intermetallic W2Mo2Fe3 [P6/mmm] / r²SCAN / volume of the unit cell (7 atoms) 96.11 Å³ / volume per atom 13.73 Å³
ThIr2As2 [P4/nmm] / r²SCAN / volume of the unit cell 185.0 Å³ / number of formula units Z 2 / volume per atom 18.50 Å³
YAlSi2O7 [C2] / MACE-MPA-0 (machine-learned potential) / volume of the unit cell (Z = 2) 248.3 Å³ / volume per atom 11.29 Å³
intermetallic VIr7 [P-6m2] / GGA-PBEsol / volume of the unit cell (8 atoms) 111.0 Å³
intermetallic MgCuZn3 [P3m1] / r²SCAN / volume of the unit cell 1171 Å³ / number of atoms in the cell 80
Cs2SnI6 [Fm-3m] / r2SCAN+D3(BJ)-ATM / volume of the unit cell (Z = 4) 1604 Å³ / volume per atom 44.56 Å³
lithium magnesium niobium boride LiMg2Nb3B12 [P6/mmm] / r²SCAN / volume of the unit cell 168.5 Å³ / number of formula units Z 1 / volume per atom 9.360 Å³
intermetallic IrAgRuAl9 [P4mm] / GGA-PBEsol / volume of the unit cell 178.3 Å³ / number of formula units Z 1 / volume per atom 14.86 Å³
cubic CaTiO3 / PET-MAD-S 1.6 (machine-learned potential) / volume of the unit cell (Z = 1) 57.09 Å³
sodium copper zirconium telluride Na2Cu2ZrTe4 [C2/m] / r²SCAN / volume of the unit cell (18 atoms) 465.1 Å³ / volume per atom 25.84 Å³
β-Ga2O3 [C2/m] / r²SCAN / volume of the unit cell 211.9 Å³ / number of atoms in the cell 20
NbRu2In [I4/mmm] / PET-OMAD-S (machine-learned potential) / volume of the unit cell 125.2 Å³ / number of formula units Z 2